Nb-Pd compound NbPd$_4$ (space group I4/m) | DFT-r2SCAN | unit cell volume 152.9 Å³ | number of formula units Z 2
Hg3Al3S3IBr2 (space group P31m) | optB88-vdW | unit cell volume 343.1 Å³ | number of atoms in the cell 12
Sc2AlP3 (space group P-6m2) | MACE-MPA-0 (machine-learned potential) | unit cell volume 108.9 Å³ | number of formula units Z 1
thorium gold silicide (ThAu$_2$Si$_2$) (space group I4/mmm) | DFT (LDA) | unit-cell volume (10 atoms) 183.7 Å³